{"formula": "Ca₃TeSe₂", "sg": "P3̄m1, trigonal", "xc": "r2SCAN + spin-orbit coupling", "undoped conductivity σ divided by scattering time τ at 900 K [×10¹⁸ per Ω m s]": 0.00025}
{"formula": "LuAsSe", "sg": "Pnma, orthorhombic", "xc": "r2SCAN + spin-orbit coupling", "remark": "The undoped crystal's own electrons and holes change the coefficient by 10 μV/K or more up to 10¹⁹ per cm³ at 300 K, up to 10²⁰ at 600 K and up to 10²⁰ at 900 K, and the second set's often at heavier doping and lower temperature too. Those values, of which some even have their sign reversed, hang on the gap, and on giving electrons and holes the same relaxation time. r2SCAN usually makes a gap too narrow", "c-axis electrical conductivity per relaxation time σ/τ of the undoped material at 300 K [×10¹⁸ per Ω m s]": 2.4, "c-axis electrical conductivity per relaxation time σ/τ of the undoped material at 600 K [×10¹⁸ per Ω m s]": 8.7, "c-axis electrical conductivity per relaxation time σ/τ of the undoped material at 900 K [×10¹⁸ per Ω m s]": 19}
{"formula": "ScSnSe₃", "sg": "Cmc2₁, orthorhombic", "xc": "HSE06 + spin-orbit coupling", "σa/τ (undoped, 300 K) [×10¹⁸ per Ω m s]": 140, "σa/τ (undoped, 600 K) [×10¹⁸ per Ω m s]": 140, "σa/τ (undoped, 900 K) [×10¹⁸ per Ω m s]": 140, "b-axis electrical conductivity per relaxation time σ/τ of the undoped material at 300 K [×10¹⁸ per Ω m s]": 4.1, "b-axis electrical conductivity per relaxation time σ/τ of the undoped material at 600 K [×10¹⁸ per Ω m s]": 4.1, "b-axis electrical conductivity per relaxation time σ/τ of the undoped material at 900 K [×10¹⁸ per Ω m s]": 4.1}
{"formula": "Sr₂VN₃", "sg": "Cmce, orthorhombic", "xc": "r2SCAN + spin-orbit coupling", "σa/τ (undoped, 900 K) [×10¹⁸ per Ω m s]": 0.00025, "b-axis electrical conductivity per relaxation time σ/τ of the undoped material at 900 K [×10¹⁸ per Ω m s]": 3.2e-05, "c-axis electrical conductivity per relaxation time σ/τ of the undoped material at 900 K [×10¹⁸ per Ω m s]": 6.7e-05}
{"formula": "CdP4", "sg": "P21/c", "xc": "HSE06 + spin-orbit coupling", "undoped conductivity σ divided by scattering time τ at 600 K [×10¹⁸ per Ω m s]": 0.00022, "undoped conductivity σ divided by scattering time τ at 900 K [×10¹⁸ per Ω m s]": 0.012}
{"formula": "defect chalcopyrite CdIn₂Te₄", "sg": "I4̄, tetragonal", "xc": "r2SCAN + spin-orbit coupling", "σa/τ (undoped, 600 K) [×10¹⁸ per Ω m s]": 6.5e-05, "σa/τ (undoped, 900 K) [×10¹⁸ per Ω m s]": 0.0046, "c-axis electrical conductivity per relaxation time σ/τ of the undoped material at 600 K [×10¹⁸ per Ω m s]": 4.6e-05, "c-axis electrical conductivity per relaxation time σ/τ of the undoped material at 900 K [×10¹⁸ per Ω m s]": 0.0032}
{"formula": "CaSn5Te6", "sg": "C2/m", "xc": "r2SCAN + spin-orbit coupling", "remark": "The undoped crystal's own electrons and holes change the coefficient by 10 μV/K or more up to 10¹⁸ per cm³ at 600 K and up to 10¹⁹ at 900 K, and the second set's often at heavier doping and lower temperature too. Those values hang on the gap, and on giving electrons and holes the same relaxation time. r2SCAN usually makes a gap too narrow. HSE06 gives these bands a gap of 0.51 eV", "intrinsic conductivity per unit relaxation time (σ/τ) along the best-conducting principal axis at T = 300 K [×10¹⁸ per Ω m s]": 0.00091, "intrinsic conductivity per unit relaxation time (σ/τ) along the best-conducting principal axis at T = 600 K [×10¹⁸ per Ω m s]": 0.11, "intrinsic conductivity per unit relaxation time (σ/τ) along the best-conducting principal axis at T = 900 K [×10¹⁸ per Ω m s]": 0.94, "relaxation-time-normalized conductivity at 300 K (undoped, second-highest principal value) [×10¹⁸ per Ω m s]": 0.00062, "relaxation-time-normalized conductivity at 600 K (undoped, second-highest principal value) [×10¹⁸ per Ω m s]": 0.077, "relaxation-time-normalized conductivity at 900 K (undoped, second-highest principal value) [×10¹⁸ per Ω m s]": 0.68}
{"formula": "Ag2InGaSe4", "sg": "I-4", "xc": "r2SCAN + spin-orbit coupling", "remark": "The undoped crystal's own electrons and holes change the coefficient by 10 μV/K or more up to 10¹⁸ per cm³ at 600 K and up to 10¹⁹ at 900 K, and the second set's often at heavier doping and lower temperature too. Those values, of which some even have their sign reversed, hang on the gap, and on giving electrons and holes the same relaxation time. r2SCAN usually makes a gap too narrow. HSE06 gives these bands a gap of 1.15 eV", "σa/τ (undoped, 600 K) [×10¹⁸ per Ω m s]": 0.010, "σa/τ (undoped, 900 K) [×10¹⁸ per Ω m s]": 0.14, "c-axis electrical conductivity per relaxation time σ/τ of the undoped material at 600 K [×10¹⁸ per Ω m s]": 0.011, "c-axis electrical conductivity per relaxation time σ/τ of the undoped material at 900 K [×10¹⁸ per Ω m s]": 0.16}
{"formula": "Ag₃InAl₂Se₆", "sg": "I4̄, tetragonal", "xc": "r2SCAN + spin-orbit coupling", "remark": "The undoped crystal's own electrons and holes change the coefficient by 10 μV/K or more up to 10¹⁸ per cm³ at 900 K, and the second set's often at heavier doping and lower temperature too. Those values hang on the gap, and on giving electrons and holes the same relaxation time. r2SCAN usually makes a gap too narrow. HSE06 gives these bands a gap of 1.75 eV", "σa/τ (undoped, 900 K) [×10¹⁸ per Ω m s]": 0.0036, "c-axis electrical conductivity per relaxation time σ/τ of the undoped material at 900 K [×10¹⁸ per Ω m s]": 0.0037}
{"formula": "Cu₂CdSiS₄", "sg": "I4̄2m, tetragonal", "xc": "r2SCAN + spin-orbit coupling", "undoped conductivity σ divided by scattering time τ at 900 K [×10¹⁸ per Ω m s]": 0.0018}
{"formula": "Y₃Ag₃TeS₈", "sg": "R3̄m, rhombohedral", "xc": "r2SCAN + spin-orbit coupling", "undoped conductivity σ divided by scattering time τ at 900 K [×10¹⁸ per Ω m s]": 0.00070}
{"formula": "Cu₄Al", "sg": "P2₁3, cubic", "xc": "r2SCAN + spin-orbit coupling", "remark": "The undoped crystal's own electrons and holes change the coefficient by 10 μV/K or more up to 10²¹ per cm³ at 300 K, up to 10²¹ at 600 K and up to 10²¹ at 900 K, and the second set's often at heavier doping and lower temperature too. Those values hang on the overlap, and on giving electrons and holes the same relaxation time. r2SCAN can close a real gap. HSE06 gives these bands no gap", "undoped conductivity σ divided by scattering time τ at 300 K [×10¹⁸ per Ω m s]": 310, "undoped conductivity σ divided by scattering time τ at 600 K [×10¹⁸ per Ω m s]": 310, "undoped conductivity σ divided by scattering time τ at 900 K [×10¹⁸ per Ω m s]": 320}
{"formula": "AgInTeSe", "sg": "Cc, monoclinic", "xc": "r2SCAN + spin-orbit coupling", "remark": "The undoped crystal's own electrons and holes change the coefficient by 10 μV/K or more up to 10¹⁸ per cm³ at 600 K and up to 10¹⁹ at 900 K, and the second set's often at heavier doping and lower temperature too. Those values, of which some even have their sign reversed, hang on the gap, and on giving electrons and holes the same relaxation time. r2SCAN usually makes a gap too narrow. HSE06 gives these bands a gap of 0.81 eV", "relaxation-time-normalized conductivity at 300 K (undoped, third-highest principal value) [×10¹⁸ per Ω m s]": 0.00048, "relaxation-time-normalized conductivity at 600 K (undoped, third-highest principal value) [×10¹⁸ per Ω m s]": 0.061, "relaxation-time-normalized conductivity at 900 K (undoped, third-highest principal value) [×10¹⁸ per Ω m s]": 0.39}
{"formula": "Na₅GaGe₂", "sg": "P2₁/m, monoclinic", "xc": "r2SCAN + spin-orbit coupling", "remark": "The undoped crystal's own electrons and holes change the coefficient by 10 μV/K or more up to 10¹⁹ per cm³ at 600 K and up to 10²⁰ at 900 K, and the second set's often at heavier doping and lower temperature too. Those values, of which some even have their sign reversed, hang on the gap, and on giving electrons and holes the same relaxation time. r2SCAN usually makes a gap too narrow. HSE06 gives these bands a gap of 0.38 eV", "intrinsic conductivity per unit relaxation time (σ/τ) along the best-conducting principal axis at T = 300 K [×10¹⁸ per Ω m s]": 0.00083, "intrinsic conductivity per unit relaxation time (σ/τ) along the best-conducting principal axis at T = 600 K [×10¹⁸ per Ω m s]": 0.13, "intrinsic conductivity per unit relaxation time (σ/τ) along the best-conducting principal axis at T = 900 K [×10¹⁸ per Ω m s]": 0.91, "relaxation-time-normalized conductivity at 300 K (undoped, second-highest principal value) [×10¹⁸ per Ω m s]": 0.00074, "relaxation-time-normalized conductivity at 600 K (undoped, second-highest principal value) [×10¹⁸ per Ω m s]": 0.11, "relaxation-time-normalized conductivity at 900 K (undoped, second-highest principal value) [×10¹⁸ per Ω m s]": 0.68}
{"formula": "SmAlGe", "sg": "I41md", "xc": "hybrid DFT (HSE06)", "undoped conductivity σ divided by scattering time τ at 300 K [×10¹⁸ per Ω m s]": 29, "undoped conductivity σ divided by scattering time τ at 600 K [×10¹⁸ per Ω m s]": 40, "undoped conductivity σ divided by scattering time τ at 900 K [×10¹⁸ per Ω m s]": 56}
{"formula": "YAgOTe", "sg": "P4/nmm, tetragonal", "xc": "r2SCAN + spin-orbit coupling", "undoped conductivity σ divided by scattering time τ at 900 K [×10¹⁸ per Ω m s]": 0.00052}